DFT results

Within HSE06 with spin-orbit coupling where it matters, averaged at 300 K, over all directions, ordered Ga0.75Al0.25N (Pm, monoclinic) is found to have a mean hole mass in HSE06 of 1.40 mₑ.
Ba1 F6 Ga1 K1 (P312, trigonal) was studied in r2SCAN meta-GGA, where its field gradient Vzz (F) equals 9.00 ×10²¹ V/m² and its field gradient's asymmetry (F) equals 0.17.
Within PBE+D3, orthorhombic CaTa2O6 (remark: of the electrons alone, at long wavelengths) is found to have a refractive index of 2.22 and a birefringence of 0.208.
Ag2 Cu3 Ta1 (P4mm, tetragonal) (at p = 8 GPa) was studied in PET-MAD-S 1.6 (machine-learned potential), where its lowest optical phonon at the zone centre (negative if imaginary) equals 84.56 cm⁻¹.
Within GGA-PBEsol, a neutral vacant cadmium site (Va_Cd) (next to 4 Se) in ordered Cd0.4Zn0.6S0.2Se0.8 (R3m, rhombohedral) (supercell size: 30 atoms) (remark: doubtful) is found to have a net spin moment of the cell of 0.344 μB and a largest spin moment on one atom of 0.059 μB.
Co2 Cu1 Sc4 (R-3m, rhombohedral) was studied in MACE-MPA-0 (machine-learned potential), where its shear modulus (Hill average) equals 26.27 GPa, its Young's modulus (Hill average) equals 71.21 GPa, its elastic constant C11 equals 119.1 GPa, its elastic constant C12 equals 69.03 GPa, its elastic constant C13 equals 68.52 GPa and its elastic constant C33 equals 94.28 GPa.
Within r2SCAN+rVV10, C16H20Cl2FeMnN6O2 (P-1) is found to have a site moments (Mn) of 4.27 μB and a site moments (Cl) of 0.03 μB.
Within r2SCAN meta-GGA, Pd in dilute solid solution in Chevrel-phase BaMo6S8 (remark: it replaces Mo; with a chemical potential of -0.27 eV for the replaced atom) is found to have a heat of solution from its element of 1.11 eV.